Compound, Space group, Theory, Remark, Result
triclinic Hg16Cd15PdO16Se16, "P1, #1", DFT-r2SCAN, -, shear modulus of elasticity 13 GPa; modulus of elasticity in tension 37 GPa
Ca(OH)2 on WTeS, -, r²SCAN+rVV10 with HSE06 band edges, this method failed a lab check: barrier for holes, VBO (WTeS − Ca(OH)2) 0.112 eV